Simulation summary

Compound & Symmetry & Case & Method & Remark & Result \\
\hline
Ca2Ge(001) on a LaSF(001) substrate & - & - & r2SCAN+rVV10 & - & work per unit area to separate the interface into two free surfaces 0.87 J/m²; d_min (film–substrate) 2.70 Å; interface dipole potential -1.51 eV \\
La3Th3PaO13 & R3, no. 146 & - & HSE & - & computed band-gap energy 5.05 eV \\
Mg6InGa2 & Immm, no. 71 & - & r²SCAN & - & E_f -0.11 eV atom⁻¹ \\
ZrV4S8 & P63/mmc, no. 194 & - & r²SCAN & - & E_f -1.26 eV atom⁻¹ \\
GdCr2Si2 & I4/mmm, no. 139 & - & r²SCAN & - & elastic stiffness C11 154 GPa; elastic stiffness C12 70.0 GPa; elastic stiffness C13 57.8 GPa; elastic stiffness C33 213 GPa; elastic stiffness C44 89.7 GPa; elastic stiffness C66 73.2 GPa \\
α-beryllium oxide & - & missing O atom paired with a Li substitutional on Be (v_O–Li_Be) & HSE & - & pairing energy for Li_Be (q = -1) + v_O (q = +2) -> (Li_Be-v_O) (q = +1) (positive = bound) 1.75 eV; pairing energy for Li_Be (q = -1) + v_O (q = +1) -> (Li_Be-v_O) (q = 0) (positive = bound) 1.18 eV; pairing energy for Li_Be (q = -1) + v_O (q = 0) -> (Li_Be-v_O) (q = -1) (positive = bound) 0.29 eV \\
amorphous Hf0.5Si0.5O1.22N0.52 on GaN & - & - & r²SCAN & a learned potential made the glass & gate dielectric density 6.018 g/cm^3; insulator ε∞ 3.731 \\
V5Mn3 & P4/mmm & - & r²SCAN & - & magnetic polarization J 0.002 T; spin polarization at the Fermi level -13 % \\